First-principles data

Compound, Symmetry, Theory, ρ_calc [g/cm3], Energy above the convex hull of competing phases [meV atom⁻¹]
ErCrO4, "I41/amd, no. 141", r²SCAN, 6.12, -18